Calculations on Hf4CoAg (P4/mmm) with r2SCAN+rVV10 yield a conventional cell volume (Z = 1) of 113.4 Å³.